According to r²SCAN, Al7Au2Ba3 (R-3m, No. 166) has a unit cell volume (hexagonal axes, Z = 3) of 848.5 Å³.
According to r2SCAN+rVV10, double perovskite CuCs2SbBr6 has a unit cell volume of 1278 Å³, a number of formula units Z of 4 and a volume per atom of 31.96 Å³.
According to PET-MAD-S 1.6 (machine-learned potential), Hf4CN3 (Pm-3m, No. 221) has a unit cell volume of 94.80 Å³, a number of atoms in the cell of 8 and a volume per atom of 11.85 Å³.
According to rVV10, Al4TeSeS2Br4 (P1, No. 1) has a unit cell volume (Z = 1) of 343.1 Å³.
At the N12 level, CuCa2LiO4 (P4/mmm, No. 123) shows a unit cell volume (Z = 1) of 89.97 Å³.
At the r²SCAN level, TlK3F4 (Pm-3m, No. 221) shows a unit cell volume (Z = 1) of 157.8 Å³.
At the GGA-PBEsol level, InPdTi (P6_3/mmc, No. 194) shows a unit cell volume of 101.0 Å³, a number of formula units Z of 2 and a volume per atom of 16.84 Å³.
According to HSE, In6NiCoPd4 (I4/mmm, No. 139) has a unit cell volume of 407.1 Å³ and a number of atoms in the cell of 24.
According to SevenNet-l3i5 (machine-learned potential), Al2GaPAs2 (P3m1, No. 156) has a unit cell volume of 135.3 Å³ and a number of formula units Z of 1.
At the DFT-LDA level, Hg5Se2Te3 (R3m, No. 160) shows a unit cell volume (hexagonal axes) of 913.9 Å³, a number of formula units Z of 3 and a volume per atom of 30.46 Å³.
According to HSE, In2AgSbTe2 (Cmc2_1, No. 36) has a unit cell volume of 838.2 Å³ and a number of formula units Z of 4.
At the r²SCAN level, Zn4Pt2La (P4_2/mnm, No. 136) shows a unit cell volume of 246.0 Å³, a number of formula units Z of 2 and a volume per atom of 17.57 Å³.
At the PBE+D4 level, Ga2NAs (P-4m2, No. 115) shows a unit cell volume (4 atoms) of 66.62 Å³ and a volume per atom of 16.65 Å³.
At the r²SCAN level, AlInMg2 (Pmmm, No. 47) shows a unit cell volume of 82.92 Å³ and a number of formula units Z of 1.
At the r2SCAN+rVV10 level, CdS (C2/m, No. 12) shows a unit cell volume of 2185 Å³ and a number of atoms in the cell of 80.
According to HSE, beta-WB (Cmcm) has a unit cell volume of 82.21 Å³ and a number of atoms in the cell of 8.